crystal	symmetry	case	theory	room-temperature resistivity [uOhm cm]	measured
Hf4N3	R-3m	-	GGA-PBEsol	39	-
L12 NbZn3	Pm-3m	-	r²SCAN	12	-
MoW2	P-3m1	-	GGA-PBEsol	5	-
fcc metallic silver	-	-	r²SCAN	2	resistivity = 1.59 μΩ cm (cubic, 293 K)
YLa3N	Pm-3m	-	r²SCAN	56	-
body-centered cubic elemental sodium	-	+0.5% biaxial strain in the (110) plane	GGA-PBEsol	4	unstrained Na (Im-3m): resistivity = 4.2 μΩ cm (DC)
AlB2-type niobium diboride	-	-2% uniaxial strain along [11-20]	r²SCAN	10	unstrained NbB2 (hexagonal, P6/mmm): resistivity = 32 μΩ cm
γ-TiAl	P4/mmm	+2% uniaxial strain along [110], other dimensions held	GGA-PBEsol	21	unstrained TiAl (phase not stated): resistivity = 48.5 μΩ cm (fused sample)
hexagonal rhenium diboride	-	-	r²SCAN	6	-
δ′-niobium(III) nitride	-	-1% biaxial strain in the (0001) plane	GGA-PBEsol	15	unstrained NbN (fcc, Fm-3m): resistivity = 78 μΩ cm
VTaN	P3m1	on the lattice of TaNbN	GGA-PBEsol	22	-
Mo	Im-3m	-	GGA-PBEsol	5	resistivity = 5.2 μΩ cm (293 K)